Computed values

Calculations on TiSnPtSe$_{6}$ [No. 149] with DFT-LDA (remark: doubtful: it relaxed to a cell whose proportions differ from the given one's by over 8%) yield a unit cell volume of 199.1 Å³ and a number of formula units Z of 1. Calculations on CaMnF$_{6}$ [No. 12] with HSE yield a unit cell volume of 254.1 Å³, a number of formula units Z of 2 and a volume per atom of 15.88 Å³. Calculations on HfNb$_{5}$Pd$_{4}$Al$_{6}$ [No. 38] with HSE12s yield a unit cell volume of 540.8 Å³ and a number of formula units Z of 2. With r2SCAN+rVV10, we obtain for CrPo$_{2}$ [No. 58] a cell volume V of 173.2 Å³, a number of atoms in the cell of 6 and a volume per atom of 28.86 Å³. Calculations on Mg$_{2}$Ga$_{2}$S$_{3}$Te$_{2}$ [No. 164] with MACE-MPA-0+D3(BJ) (machine-learned potential) yield a cell volume of 213.8 Å³ and a number of atoms in the cell of 9. Calculations on LaCrSe$_{3}$ [No. 62] with PET-OMat-S (machine-learned potential) yield a cell volume of 455.7 Å³, a number of atoms in the cell of 20 and a volume per atom of 22.79 Å³. Calculations on PtAg$_{2}$Cu$_{3}$ [No. 187] with GGA-PBEsol yield a unit cell volume (Z = 1) of 83.46 Å³. Calculations on anti-Ruddlesden–Popper Ca$_{4}$As$_{2}$O with GGA-PBE yield a volume of the unit cell (14 atoms) of 321.6 Å³. Calculations on chromium sesquiselenide [No. 163] with r²SCAN yield a unit-cell volume of 408.9 Å³ and a number of atoms in the cell of 20. With r²SCAN, we obtain for Mn2NiPd8 [C2/m] a volume of the conventional unit cell of 321.2 Å³ and a number of atoms in the cell of 22. With r2SCANh, we obtain for Sr2Co2O5 [Ima2] a unit cell volume (36 atoms) of 476.3 Å³ and a volume per atom of 13.23 Å³. With TM, we obtain for CdMg$_{2}$O$_{3}$ [No. 156] a cell volume V of 79.68 Å³, a number of atoms in the cell of 6 and a volume per atom of 13.28 Å³. With r²SCAN, we obtain for BaMn$_{4}$O$_{8}$ [No. 87] a conventional cell volume of 283.7 Å³ and a number of atoms in the cell of 26. With r²SCAN, we obtain for RbPN$_{2}$ [No. 140] a cell volume of 333.2 Å³ and a number of formula units Z of 4. With r²SCAN, we obtain for NaAu$_{4}$Al$_{4}$ [No. 97] a conventional cell volume of 367.9 Å³ and a number of atoms in the cell of 18. Calculations on half-Heusler HfPtSn with r2SCAN+rVV10 yield a unit-cell volume (Z = 4) of 252.8 Å³.